Within HSE06 hybrid DFT, L21 Ru2MnSi is found to have a Mn spin magnetic moment m_s of 3.69 μ_B.